Computed values

Sc3AsS2 in Immm; DFT-r2SCAN; clean-limit London penetration depth (r2SCAN, with any spin-orbit correction) 44 nm; ξ_clean 1035 nm; λ⟨ω²⟩ (r2SCAN, with any SOC correction) 242 meV²; logarithmic average phonon frequency ω_log in r2SCAN, including any spin-orbit correction 21.4 meV